PBEsol+DMFT at 600 K with a fixed double counting run on Sc6Ni2Pd (space group Immm) finished: percentage of magnetic-ion-derived states at the poorer edge of the DMFT gap Eg, reported as 0 if Eg is zero or set by a wide band = 0.00 %, electronic heat capacity coefficient by DMFT = 19.62 mJ/(mol K²)
r²SCAN+DMFT at 600 K with a fixed double counting run on Mn16Be8AlSi23 (space group P4mm), double counting: fixed, bands: r2scan, kelvin: 600 finished: percentage of magnetic-ion-derived states at the poorer edge of the DMFT gap Eg, reported as 0 if Eg is zero or set by a wide band = 0.00 %, electronic heat capacity coefficient by DMFT = 48 mJ/(mol K²)
r²SCAN+DMFT at 600 K with a fixed double counting run on Ti7Mn8Ga (space group Pm-3m), double counting: fixed, bands: r2scan, kelvin: 600 finished: percentage of magnetic-ion-derived states at the poorer edge of the DMFT gap Eg, reported as 0 if Eg is zero or set by a wide band = 0.00 %, electronic heat capacity coefficient by DMFT = 86 mJ/(mol K²)
r²SCAN+DMFT at 600 K with a fixed double counting run on Ti3Mn (space group Fm-3m), double counting: fixed, bands: r2scan, kelvin: 600 finished: percentage of magnetic-ion-derived states at the poorer edge of the DMFT gap Eg, reported as 0 if Eg is zero or set by a wide band = 0.00 %, electronic heat capacity coefficient by DMFT = 23.56 mJ/(mol K²)